KBiSe2 (space group R3m), neutral Bi vacancy, 28-atom cell | r2SCAN meta-GGA | mean outward relaxation of the nearest neighbours around the defect 0.147 angstrom | largest displacement of a host atom 0.447 angstrom
Co6Al5Ge (cobalt aluminum germanide) (space group Cmmm) | r2SCAN meta-GGA | bulk modulus K 186 GPa
Pb2HgS3 (lead mercury sulfide) (space group Cmcm) | PET-MAD-S 1.6 (machine-learned potential) | atomic volume 25 Å^3/atom
RhCuZnGa (space group F-43m) | r2SCAN meta-GGA | mean net atomic charge of Rh from Bader analysis -0.82 e | mean net atomic charge of Cu from Bader analysis 0.01 e | mean net atomic charge of Zn from Bader analysis 0.38 e | mean net atomic charge of Ga from Bader analysis 0.42 e
Hf4Ta2Zn3C3 (hafnium tantalum zinc carbide) (space group C2/c) | r2SCAN meta-GGA | hafnium 5d occupation number per atom 3.1 | occupied Hf 5d band center relative to the Fermi level -2.77 eV | tantalum 5d occupation number per atom 4.0 | occupied Ta 5d band center relative to the Fermi level -2.92 eV | zinc 3d occupation number per atom 9.9 | occupied Zn 3d band center relative to the Fermi level -7.03 eV
HgCdS2 (mercury cadmium sulfide) (space group Pmn21), at 300 K | r2SCAN+rVV10 | a-axis lattice thermal conductivity 1.2 W/m·K | lattice thermal conductivity along the b axis 0.67 W/m·K | κ_ph ∥ c 1.0 W/m·K
CuRhO2 (copper rhodium oxide) (space group P63/mmc) | r2SCAN meta-GGA | vibrational free energy at 50 K 69 meV per atom | vibrational free energy at 100 K 67 meV per atom | vibrational free energy at 200 K 57 meV per atom | vibrational free energy at 298 K 40 meV per atom | vibrational free energy at 600 K -46 meV per atom | vibrational free energy at 1000 K -216 meV per atom
CrPHS (space group R3m) | r2SCAN+rVV10 | sulfur 3p occupation number per atom 4.4 | mean energy of the filled sulfur 3p states measured from the valence band edge -3.52 eV
AlTi4N3 MAX phase | r2SCAN meta-GGA | ΔE_f -1.6 eV per atom
Ca2MgPt7P3 (calcium magnesium platinum phosphide) (space group I-4m2) | r2SCAN meta-GGA | bulk modulus K 161 GPa
Rb3EuV2O8 (rubidium europium vanadium oxide) (space group P-3m1) | r2SCAN meta-GGA | magnetic moment 0.4 μB/atom
Ag2Pb2US6 (space group C2/m) | r2SCAN+rVV10 | average Bader volume of Ag 20.4 Å3 | average Bader volume of Pb 24.3 Å3 | average Bader volume of U 17.4 Å3 | average Bader volume of S 28.0 Å3